Crystal  Symmetry  Case  Method  Remark  Result
InZnMn$_{4}$C$_{2}$  P-6m2  -  r2SCAN + spin-orbit coupling  -  magnetocrystalline anisotropy energy per unit volume 0.88 MJ/m³; MCA energy 0.13 meV per magnetic atom
Zn$_{2}$LiRbO$_{3}$  P4$_{2}$/mnm  -  r2SCAN meta-GGA  -  ab-plane effective electron mass 0.35 mₑ; electron m* (∥ c) 0.34 mₑ
MoMgN$_{2}$  P6$_{3}$/mmc  point defect Tb$_\text{Mg}$, defect formation energy minimized over growth conditions  r2SCAN with HSE06 band edges  further charges may be stable  ΔE$_{f}$(q = +1) with the Fermi energy at the VBM 1.08 eV; ΔE$_{f}$(q = 0) with the Fermi energy at the VBM 2.28 eV
TlLu$_{3}$C  Pm-3m  mobile electrons  r2SCAN + spin-orbit coupling  The undoped crystal's own electrons and holes change the coefficient by 10 μV/K or more up to 10²⁰ per cm³ at 300 K, up to 10²⁰ at 600 K and up to 10²¹ at 900 K, and the second set's often at heavier doping and lower temperature too. Those values hang on the overlap, and on giving electrons and holes the same relaxation time. r2SCAN can close a real gap. HSE06 gives these bands no gap  peak thermoelectric power factor per relaxation time at 300 K 7.5 ×10¹⁰ W/(m K² s); peak thermoelectric power factor per relaxation time at 600 K 13 ×10¹⁰ W/(m K² s); peak thermoelectric power factor per relaxation time at 900 K 28 ×10¹⁰ W/(m K² s)